Simulation summary

When Bi₂Sn₂S₅ (space group P-3m1, no. 164) is calculated with r²SCAN+rVV10 shifted to the HSE06 gap, the calculated absorption onset relative to the band gap is 0.13 eV, the absorption threshold for vertical transitions at α = 10 μm⁻¹ is 1.33 eV, the absorption coefficient at 589 nm from direct transitions is 42 per μm and the limiting efficiency of a 0.5-micrometre-thick solar cell based on the direct absorption spectrum is 21.5 %.

We ran r²SCAN+rVV10 shifted to the HSE06 gap on RbGaTe₂ (space group I4/mcm, no. 140) and found that its calculated absorption onset relative to the band gap is 0.99 eV, its absorption threshold for vertical transitions at α = 10 μm⁻¹ is 2.83 eV, its absorption coefficient at 589 nm from direct transitions is 0.018 per μm and its limiting efficiency of a 0.5-micrometre-thick solar cell based on the direct absorption spectrum is 7.1 %.

When SrCdAsF (space group P4/nmm) is calculated with r²SCAN shifted to the HSE06 gap, the calculated absorption onset relative to the band gap is 0.03 eV, the absorption threshold for vertical transitions at α = 10 μm⁻¹ is 2.52 eV, the absorption coefficient at 589 nm from direct transitions is 4.3 per μm and the limiting efficiency of a 0.5-micrometre-thick solar cell based on the direct absorption spectrum is 28.2 %.

We ran r²SCAN+rVV10 shifted to the HSE06 gap on KIBr (space group C2/m, no. 12) and found that its calculated absorption onset relative to the band gap is 0.33 eV, its absorption threshold for vertical transitions at α = 10 μm⁻¹ is 3.33 eV, its absorption coefficient at 589 nm from direct transitions is 0.00 per μm and its limiting efficiency of a 0.5-micrometre-thick solar cell based on the direct absorption spectrum is 2.9 %.

We ran r²SCAN shifted to the HSE06 gap on silicon (Si) (space group Cmcm, no. 63) and found that its calculated absorption onset relative to the band gap is 0.37 eV, its absorption threshold for vertical transitions at α = 10 μm⁻¹ is 2.85 eV, its absorption coefficient at 589 nm from direct transitions is 0.33 per μm and its limiting efficiency of a 0.5-micrometre-thick solar cell based on the direct absorption spectrum is 15.7 %.

When HfHTeCl (space group R3m, no. 160) is calculated with r²SCAN+rVV10 shifted to the HSE06 gap, the calculated absorption onset relative to the band gap is 0.27 eV, the absorption threshold for vertical transitions at α = 10 μm⁻¹ is 2.63 eV, the absorption coefficient at 589 nm from direct transitions is 0.00 per μm and the limiting efficiency of a 0.5-micrometre-thick solar cell based on the direct absorption spectrum is 10.2 %.

We ran r²SCAN+U shifted to the HSE06 gap on CoMn(PO₄)₂ (space group P2₁/m, no. 11) and found that its calculated absorption onset relative to the band gap is 0.01 eV, its absorption threshold for vertical transitions at α = 10 μm⁻¹ is 2.84 eV, its absorption coefficient at 589 nm from direct transitions is 0.00 per μm and its limiting efficiency of a 0.5-micrometre-thick solar cell based on the direct absorption spectrum is 15.7 %.

We ran r²SCAN shifted to the HSE06 gap on Ba₂Rh₃O₈ (space group C2/m, no. 12) and found that its calculated absorption onset relative to the band gap is 0.09 eV, its absorption threshold for vertical transitions at α = 10 μm⁻¹ is 1.67 eV, its absorption coefficient at 589 nm from direct transitions is 46 per μm and its limiting efficiency of a 0.5-micrometre-thick solar cell based on the direct absorption spectrum is 27.7 %.

When Ca₃MgPa₂N₆ (space group C2/m, no. 12) is calculated with r²SCAN shifted to the HSE06 gap, the calculated absorption onset relative to the band gap is 0.58 eV, the absorption threshold for vertical transitions at α = 10 μm⁻¹ is 3.36 eV, the absorption coefficient at 589 nm from direct transitions is 0.00 per μm and the limiting efficiency of a 0.5-micrometre-thick solar cell based on the direct absorption spectrum is 6.3 %.

We ran r²SCAN+rVV10 shifted to the HSE06 gap on CsCuO (space group Cmcm, no. 63) and found that its calculated absorption onset relative to the band gap is 0.02 eV, its absorption coefficient at 589 nm from direct transitions is 0.00 per μm and its limiting efficiency of a 0.5-micrometre-thick solar cell based on the direct absorption spectrum is 18.0 %.

We ran r²SCAN+U shifted to the HSE06 gap on perovskite YTiO3 (space group Pnma) and found that its calculated absorption onset relative to the band gap is 0.22 eV, its absorption threshold for vertical transitions at α = 10 μm⁻¹ is 2.54 eV, its absorption coefficient at 589 nm from direct transitions is 0.00 per μm and its limiting efficiency of a 0.5-micrometre-thick solar cell based on the direct absorption spectrum is 13.0 %.

We ran r²SCAN+U shifted to the HSE06 gap on BiNiIrO₆ (space group P4₂nm, no. 102) and found that its calculated absorption onset relative to the band gap is 0.25 eV, its absorption threshold for vertical transitions at α = 10 μm⁻¹ is 1.74 eV, its absorption coefficient at 589 nm from direct transitions is 21 per μm and its limiting efficiency of a 0.5-micrometre-thick solar cell based on the direct absorption spectrum is 25.0 %.